Calculated properties

| Formula | Space group | Functional | Remark | Result |
|---|---|---|---|---|
| Cd7HgSe7Te | P3m1 | PBEsol | - | unit cell volume 465.1 Å³; number of formula units Z 1 |
| SrPbZrSnO6 | I-4 | PBEsol | - | unit cell volume 272.1 Å³; number of atoms in the cell 20 |
| P1 S1 Y1 Zn1 | R3̄m | rev-vdW-DF2 | - | unit cell volume (hexagonal axes) 519.5 Å³; number of formula units Z 6; volume per atom 21.65 Å³ |
| In1 Sb1 Te1 Zn1 | P3m1 | r2SCAN | - | volume of the conventional unit cell (4 atoms) 128.6 Å³; volume per atom 32.16 Å³ |
| Mo1 Si2 W1 | P4mm | PBEsol | - | volume of the conventional unit cell 55.34 Å³; number of formula units Z 1; volume per atom 13.84 Å³ |
| Ta3Fe | P4/mmm | EAM (force field) | doubtful: it relaxed to a cell whose proportions differ from the given one's by over 8% | cell volume V 63.74 Å³; number of formula units Z 1 |
| B1 scandium nitride | - | LAK | - | unit cell volume (8 atoms) 93.53 Å³ |
| Bi1 Nb1 O6 Sr2 | Pmm2 | SevenNet-0 (machine-learned potential) | - | unit cell volume (Z = 1) 176.0 Å³ |
| NaTlS2 | R-3m | PBEsol | - | volume of the unit cell (hexagonal axes) 262.7 Å³; number of atoms in the cell 12 |
| Zn5S3SeTe | R3m | PBE | - | unit cell volume (hexagonal axes) 679.0 Å³; number of formula units Z 3 |
| zinc-blende CdTe | F-43m | r2SCAN | - | cell volume V 282.0 Å³; number of formula units Z 4 |
| Br3 Cs2 I3 Pb2 | Pmmm | PBEsol | - | volume of the conventional unit cell (10 atoms) 446.8 Å³ |
| Co1 N1 Ti3 | Pm3̄m | r2SCAN | - | volume of the conventional unit cell (Z = 1) 66.55 Å³; volume per atom 13.31 Å³ |
| Al1 O6 Ti2 Tl1 | Immm | r2SCAN+rVV10 | - | volume of the conventional unit cell (Z = 4) 525.2 Å³ |
| Mn2 Sn1 | Pnma | r2SCAN | - | cell volume V 206.8 Å³; number of atoms in the cell 12 |
| Cs4 Ga12 Hg1 P4 Sb6 | I4̄2m | r2SCAN | - | conventional cell volume 1419 Å³; number of formula units Z 2 |